DFT results

[r2SCAN+rVV10] BaGdCuSe3 in Cmcm, No. 63: field gradient Vzz (Ba) = 1.96 ×10²¹ V/m², field gradient's asymmetry (Ba) = 0.08, quadrupole coupling size (Ba) = 11.2 MHz, highest NQR line (Ba) = 5.59 MHz, field gradient Vzz (Gd) = 2.46 ×10²¹ V/m², field gradient's asymmetry (Gd) = 0.48
[r²SCAN] Sr3Pd20Si6 in Fm-3m: field gradient Vzz (Si) = 1.56 ×10²¹ V/m², field gradient's asymmetry (Si) = 0.00
[r2SCAN+U] PbZnMnF6 in P-31c, No. 163: field gradient Vzz (Pb) = -3.06 ×10²¹ V/m², field gradient's asymmetry (Pb) = 0.00, field gradient Vzz (Zn) = 0.70 ×10²¹ V/m², field gradient's asymmetry (Zn) = 0.00, quadrupole coupling size (Zn) = 2.07 MHz, highest NQR line (Zn) = 0.620 MHz
[r²SCAN] La2Au4InSn3 in P-4m2, No. 115: field gradient Vzz (La) = 4.48 ×10²¹ V/m², field gradient's asymmetry (La) = 0.44, quadrupole coupling size (La) = 22.3 MHz, highest NQR line (La) = 4.68 MHz, field gradient Vzz (In) = -9.71 ×10²¹ V/m², field gradient's asymmetry (In) = 0.00
[r²SCAN] CuCd2F8 in C2/m: field gradient Vzz (Cu) = 6.81 ×10²¹ V/m², field gradient's asymmetry (Cu) = 0.15, quadrupole coupling size (Cu) = 36.2 MHz, highest NQR line (Cu) = 18.2 MHz, field gradient Vzz (Cd) = 4.43 ×10²¹ V/m², field gradient's asymmetry (Cd) = 0.12
[r²SCAN] Ti2MnPd9 in P4/mmm, No. 123: field gradient Vzz (Ti) = -0.07 ×10²¹ V/m², field gradient's asymmetry (Ti) = 0.00, quadrupole coupling size (Ti) = 0.445 MHz, highest NQR line (Ti) = 0.095 MHz, field gradient Vzz (Mn) = 0.72 ×10²¹ V/m², field gradient's asymmetry (Mn) = 0.00
[r2SCAN+rVV10] C12H20MgN2 in P-1, No. 2: field gradient Vzz (Mg) = -4.37 ×10²¹ V/m², field gradient's asymmetry (Mg) = 0.33, quadrupole coupling size (Mg) = 21.0 MHz, highest NQR line (Mg) = 6.19 MHz
[r²SCAN] ZrNi9In2 in R-3m, No. 166: field gradient Vzz (Zr) = 8.47 ×10²¹ V/m², field gradient's asymmetry (Zr) = 0.00, quadrupole coupling size (Zr) = 36.0 MHz, highest NQR line (Zr) = 10.8 MHz, field gradient Vzz (In) = 1.33 ×10²¹ V/m², field gradient's asymmetry (In) = 0.00
[r²SCAN] Mg6ZrO8 in Fm-3m, No. 225: field gradient Vzz (Mg) = 0.071 ×10²¹ V/m², field gradient's asymmetry (Mg) = 0.15, quadrupole coupling size (Mg) = 0.342 MHz, highest NQR line (Mg) = 0.102 MHz, field gradient Vzz (Zr) = 0.00 ×10²¹ V/m²
[r²SCAN] LaRhAs in P6_3/mmc, No. 194: field gradient Vzz (Rh) = 10.9 ×10²¹ V/m², field gradient's asymmetry (Rh) = 0.00, field gradient Vzz (As) = -3.18 ×10²¹ V/m², field gradient's asymmetry (As) = 0.00, quadrupole coupling size (As) = 23.9 MHz, highest NQR line (As) = 12.0 MHz
[r²SCAN] Ta5VRu6 in Immm, No. 71: field gradient Vzz (V) = -0.71 ×10²¹ V/m², field gradient's asymmetry (V) = 0.64, quadrupole coupling size (V) = 0.891 MHz, highest NQR line (V) = 0.183 MHz
[r²SCAN] Ru2CuZn in P4mm, No. 99: field gradient Vzz (Cu) = 1.36 ×10²¹ V/m², field gradient's asymmetry (Cu) = 0.00, quadrupole coupling size (Cu) = 7.22 MHz, highest NQR line (Cu) = 3.61 MHz, field gradient Vzz (Zn) = -0.46 ×10²¹ V/m², field gradient's asymmetry (Zn) = 0.00